hexagonal Ag3Si [P6_3/mmc, No. 194] by MACE-MPA-0 (machine-learned potential) → V/N 17.0 A^3/atom
orthorhombic GaPd8Te2 [Immm, No. 71] by r²SCAN → ΔEf -0.33 eV/atom
tetragonal O6TaTiV [P-42_1m, No. 113] by derived from displacements and Berry phases for the dielectric response (r2SCAN) → mean polar phonon frequency 39 cm⁻¹
alpha-quartz-type GaAsO4 [P3121], Mo on As's site by r2SCAN with HSE06 band edges (remark: further charges may be stable) → FWHM at 300 K of the luminescence from hole capture by a centre of charge -1 0.85 eV